{"formula": "Na3USn2S6", "sg": "C2/m", "case": "119Sn Mössbauer spectrum", "xc": "r2SCAN", "tin isomer shift referenced to SnO2 or CaSnO3 [mm/s]": 3.93, "tin quadrupole splitting Δ [mm/s]": -0.03, "main component V_zz of the EFG tensor at Sn [×10²¹ V/m²]": 0.30, "tin electric field gradient (EFG) asymmetry parameter": 0.62}
{"formula": "SnCu3", "sg": "I4/mmm, #139", "case": "119Sn Mössbauer spectroscopy", "xc": "r2SCAN", "tin isomer shift referenced to SnO2 or CaSnO3 [mm/s]": 1.50}
{"formula": "SnAg6Ca12", "sg": "Im-3, #204", "case": "119Sn Mössbauer spectroscopy", "xc": "r2SCAN", "tin isomer shift referenced to SnO2 or CaSnO3 [mm/s]": 1.81, "tin quadrupole splitting Δ [mm/s]": 0.00}
{"formula": "SnGaPt2Ca", "sg": "P4/nmm, #129", "case": "119Sn Mössbauer spectroscopy", "xc": "r2SCAN", "tin isomer shift referenced to SnO2 or CaSnO3 [mm/s]": 1.63, "tin quadrupole splitting Δ [mm/s]": 0.54, "main component V_zz of the EFG tensor at Sn [×10²¹ V/m²]": -6.52, "tin electric field gradient (EFG) asymmetry parameter": 0.00}